Calculated properties

hexagonal ordered Y2CTe0.5Se0.5 in P-6m2 was studied in r2SCAN meta-GGA, where its optical dielectric constant (real part, 633 nm) equals 9.9 and its imaginary relative permittivity (2nk) at 633 nm equals 6.6.

Within r2SCAN meta-GGA, monoclinic intermetallic Au2In2Ga in P2_1/m is found to have an optical dielectric constant (real part, 633 nm) of -14 and an imaginary relative permittivity (2nk) at 633 nm of 20.

orthorhombic vanadium carbide V4C3 in Cmmm was studied in r2SCAN meta-GGA, where its optical dielectric constant (real part, 633 nm) equals 3.4 and its imaginary relative permittivity (2nk) at 633 nm equals 25.

tetragonal intermetallic La2IrPtZn in P4/nmm was studied in r2SCAN meta-GGA, where its optical dielectric constant (real part, 633 nm) equals 0.19 and its imaginary relative permittivity (2nk) at 633 nm equals 23.

orthorhombic intermetallic Y3Mg9Ag2 in Immm was studied in r2SCAN meta-GGA, where its optical dielectric constant (real part, 633 nm) equals -6.6 and its imaginary relative permittivity (2nk) at 633 nm equals 10.

Within r2SCAN meta-GGA, Ti4InSiN2 in P-6m2 is found to have an optical dielectric constant (real part, 633 nm) of 3.5 and an imaginary relative permittivity (2nk) at 633 nm of 21.

Within r2SCAN meta-GGA, cubic intermetallic MnRuIrAl in F-43m is found to have an optical dielectric constant (real part, 633 nm) of 8.6 and an imaginary relative permittivity (2nk) at 633 nm of 26.

orthorhombic intermetallic Sc2HfZn2 in Cmcm was studied in r2SCAN meta-GGA, where its optical dielectric constant (real part, 633 nm) equals 2.8 and its imaginary relative permittivity (2nk) at 633 nm equals 20.

tetragonal intermetallic MnNiGa2 in P4/mmm was studied in r2SCAN meta-GGA, where its optical dielectric constant (real part, 633 nm) equals 1.6 and its imaginary relative permittivity (2nk) at 633 nm equals 17.

rhombohedral intermetallic Ag6Sn in R-3m was studied in r2SCAN meta-GGA, where its optical dielectric constant (real part, 633 nm) equals -12 and its imaginary relative permittivity (2nk) at 633 nm equals 12.

Hf4AuC2Sb in P-6m2 was studied in r2SCAN meta-GGA, where its optical dielectric constant (real part, 633 nm) equals -5.2 and its imaginary relative permittivity (2nk) at 633 nm equals 17.

Within r2SCAN meta-GGA, tetragonal intermetallic Hf2Pd2In in P4/mbm is found to have an optical dielectric constant (real part, 633 nm) of 3.7 and an imaginary relative permittivity (2nk) at 633 nm of 18.

Pd2AgSi4 in R-3m was studied in r2SCAN meta-GGA, where its optical dielectric constant (real part, 633 nm) equals -5.8 and its imaginary relative permittivity (2nk) at 633 nm equals 17.

V7Ir in I4/mmm was studied in r2SCAN meta-GGA, where its optical dielectric constant (real part, 633 nm) equals -2.2 and its imaginary relative permittivity (2nk) at 633 nm equals 31.

orthorhombic As1 Si1 Y2 in Cmcm was studied in r2SCAN meta-GGA, where its optical dielectric constant (real part, 633 nm) equals 5.7 and its imaginary relative permittivity (2nk) at 633 nm equals 8.2.

monoclinic ordered La2BiSb0.5P0.5 in P2/m was studied in r²SCAN+rVV10, where its optical dielectric constant (real part, 633 nm) equals 8.0 and its imaginary relative permittivity (2nk) at 633 nm equals 7.7.

Ag2Au3Zn4 in C2/m was studied in r2SCAN meta-GGA, where its optical dielectric constant (real part, 633 nm) equals -15 and its imaginary relative permittivity (2nk) at 633 nm equals 4.2.

Within r2SCAN meta-GGA, tetragonal intermetallic Sc2MgPt3 in P4/mmm is found to have an optical dielectric constant (real part, 633 nm) of -9.1 and an imaginary relative permittivity (2nk) at 633 nm of 10.

Within r2SCAN meta-GGA, tetragonal intermetallic CaMgZn in P4/nmm is found to have an optical dielectric constant (real part, 633 nm) of -16 and an imaginary relative permittivity (2nk) at 633 nm of 10.

YPt9Sn2 in P4/mmm was studied in r2SCAN meta-GGA, where its optical dielectric constant (real part, 633 nm) equals 17 and its imaginary relative permittivity (2nk) at 633 nm equals 31.

Within r2SCAN meta-GGA, CaCu5-type YFe5 is found to have an optical dielectric constant (real part, 633 nm) of -2.7 and an imaginary relative permittivity (2nk) at 633 nm of 20.

Within r2SCAN meta-GGA, monoclinic iridium diselenide (IrSe2) in C2/m is found to have an optical dielectric constant (real part, 633 nm) of 15 and an imaginary relative permittivity (2nk) at 633 nm of 12.

Within r2SCAN meta-GGA, orthorhombic strontium rhodium oxide SrRhO3 in Cmcm is found to have an optical dielectric constant (real part, 633 nm) of 8.6 and an imaginary relative permittivity (2nk) at 633 nm of 4.3.

tetragonal intermetallic Zr5CoZn4 in P4/mmm was studied in r2SCAN meta-GGA, where its optical dielectric constant (real part, 633 nm) equals 5.4 and its imaginary relative permittivity (2nk) at 633 nm equals 25.